Computed values

formula  symmetry  method  volume of the conventional unit cell [Å³]  number of atoms in the cell  volume per atom [Å³]
Sc-Au-Cu compound Sc₂AuCu  Fm3̄m  vdW-DF-cx  283.3  16  17.71